compound	symmetry	case	theory	remark	result
PbNiPuO6	P-31c	-	r2SCAN+U	-	field gradient Vzz (Pb) -1.52 ×10²¹ V/m²; field gradient's asymmetry (Pb) 0.00; field gradient Vzz (Ni) -1.20 ×10²¹ V/m²; field gradient's asymmetry (Ni) 0.00; quadrupole coupling size (Ni) 4.68 MHz; highest NQR line (Ni) 2.34 MHz
TiPtPdAu	I-4m2	(100) surface, 7.9 Å film	PET-OMat-S (machine-learned potential)	-	surface energy 1.76 J/m2
C2/c Ta<sub>2</sub>O<sub>5</sub> (100)/Fd-3m MgAl<sub>2</sub>O<sub>4</sub> (111)	-	-	r2SCAN+rVV10	-	work of separation 2.11 J/m²; shortest distance across 1.85 Å; interface dipole 2.40 eV
C2H3AgClN	P21/m	at 4.5 GPa	DSH	-	theoretical smallest direct gap 5.597 eV
Ca<sub>2</sub>BiVO<sub>6</sub>	Cmc2<sub>1</sub>	La<sub>Ca</sub>	r2SCAN with HSE06 band edges	-	zero phonon line (hole capture at charge 0) 3.11 eV; relaxation energy (hole capture at charge 0) 1.06 eV; mean phonon energy (hole capture at charge 0) 76 meV; lower bound on the Huang Rhys factor (hole capture at charge 0) 13.9; classical barrier to nonradiative capture (hole capture at charge 0) 0.99 eV; emission peak if radiative (hole capture at charge 0) 2.05 eV
CaLa<sub>2</sub>P<sub>2</sub>	P4/mbm	-	r2SCAN+rVV10	-	mean Bader basin volume (Ca) 15.7 Å³; mean Bader basin volume (La) 24.3 Å³; mean Bader basin volume (P) 30.3 Å³
Na<sub>3</sub>Cl<sub>2</sub>Br	P-3m1	-	HSE06@PBE	-	theoretical band gap 5.45 eV
Ba2Cu2TeSF2	P4mm	-	r²SCAN	-	volume 21.1 Å³/atom
RhPt4Ag3	P3m1	-	MS-B86bl	-	density of states within about 0.2 eV of the Fermi level 1.089 states/eV per atom; spin polarisation near the Fermi level -0.29 %; largest spin moment on one atom 0.526 μB
Ce (111) in contact with Sr-ended orthorhombic perovskite-type SrZrO<sub>3</sub> (010)	-	-	r2SCAN+rVV10	this method failed a lab check: a work of adhesion's change between two substrates	work of separation 1.21 J/m²; work of adhesion (at most twice the metal's surface energy) 1.21 J/m²; contact angle 99.2 degrees
Pnma SrCaGe (101)/Pmn2<sub>1</sub> Cu<sub>2</sub>ZnSiS<sub>4</sub> (110)	-	-	r2SCAN+rVV10	-	work of separation 1.12 J/m²; shortest distance across 2.30 Å; interface dipole -1.11 eV
hydrogen interstitial defect at the interface formed by Si<sub>0.5</sub>Ge<sub>0.5</sub> on the (110) face of silicon	-	1.19×10¹⁴ cm⁻²	r²SCAN	the alloy is an ordered stand-in	energy relative to the main interface site (as an interstitial, in the interior of Si) -0.01 eV; energy relative to the main interface site (as an interstitial, in the interface) 0.00 eV; energy relative to the main interface site (as an interstitial, in the interior of Si0.5Ge0.5) 0.03 eV
Ca<sub>3</sub>Ag<sub>2</sub>Zn<sub>2</sub>P<sub>4</sub>	P-3m1	Na<sub>Ca</sub> (next to 3 Ag, 6 P and 3 Zn), 1 out of 9	BEEF-vdW	-	density of states within about 0.4 eV of the Fermi level 0.089 states/eV per atom
MnFeRhSi	F-43m	-	r²SCAN	-	wavelength (dip in reflectance) 630 nm; reflectance (dip in reflectance) 48 %
Th<sub>2</sub>S<sub>5</sub>	Pbcn	-	r²SCAN	-	electron density of states mass 3.5 m_e; effective density of conduction states at 300 K 1.6e+20 per cm³; distance to the next conduction band 0.00 eV; hole mass 0.47 m_e; hole density of states mass 4.5 m_e; effective density of valence states at 300 K 2.4e+20 per cm³
Fe2PtCu	I4/mmm	-	r²SCAN	-	net moment 1.64 μB/atom